Crystal & Space group & Method & Result \\
\hline
tetragonal Cu$_{2}$YGe$_{2}$ & I4/mmm & r2SCAN meta-GGA & orientation-averaged linear expansion coefficient α(300 K) 14.3 10⁻⁶/K; mean linear CTE at 300 K (full QHA) 15.5 10⁻⁶/K; electronic thermal expansion coefficient α$_{el}$ 0.1 10⁻⁶/K; Gruneisen constant at 300 K 1.97; (∂P/∂T)_V at 300 K 4.6 MPa/K; zero-point lattice expansion ΔV/V 0.49 % of volume \\
hexagonal Sc$_{8}$Te & P-62m & r2SCAN meta-GGA & orientation-averaged linear expansion coefficient α(300 K) 11.4 10⁻⁶/K; mean CLTE, 300 K to 1000 K 12.1 10⁻⁶/K; mean linear CTE at 300 K (full QHA) 12.0 10⁻⁶/K; electronic thermal expansion coefficient α$_{el}$ 0.2 10⁻⁶/K; Gruneisen constant at 300 K 1.24; (∂P/∂T)_V at 300 K 2.0 MPa/K \\
perovskite YGaO3 & Pnma & r2SCAN meta-GGA & orientation-averaged linear expansion coefficient α(300 K) 8.2 10⁻⁶/K; mean CLTE, 300 K to 1000 K 9.7 10⁻⁶/K; mean linear CTE at 300 K (full QHA) 8.5 10⁻⁶/K; Gruneisen constant at 300 K 1.63; (∂P/∂T)_V at 300 K 4.8 MPa/K; zero-point lattice expansion ΔV/V 0.75 % of volume \\
monoclinic Ta$_{2}$Ca$_{3}$O$_{8}$ & C2/c & r2SCAN meta-GGA & orientation-averaged linear expansion coefficient α(300 K) 8.0 10⁻⁶/K; mean linear CTE at 300 K (full QHA) 7.0 10⁻⁶/K; Gruneisen constant at 300 K 1.12; (∂P/∂T)_V at 300 K 2.5 MPa/K; zero-point lattice expansion ΔV/V 0.69 % of volume; equilibrium volume at 300 K 14.19 Å³/atom \\
Ba2In2O5 & Ima2 & r2SCAN meta-GGA & orientation-averaged linear expansion coefficient α(300 K) 9.8 10⁻⁶/K; mean CLTE, 300 K to 1000 K 10.9 10⁻⁶/K; mean linear CTE at 300 K (full QHA) 10.3 10⁻⁶/K; Gruneisen constant at 300 K 1.42; (∂P/∂T)_V at 300 K 3.0 MPa/K; zero-point lattice expansion ΔV/V 0.63 % of volume \\
A15 CoV$_{3}$ & - & r2SCAN meta-GGA & orientation-averaged linear expansion coefficient α(300 K) 6.7 10⁻⁶/K; mean CLTE, 300 K to 1000 K 7.4 10⁻⁶/K; mean linear CTE at 300 K (full QHA) 6.9 10⁻⁶/K; electronic thermal expansion coefficient α$_{el}$ 0.1 10⁻⁶/K; Gruneisen constant at 300 K 1.46; (∂P/∂T)_V at 300 K 4.5 MPa/K \\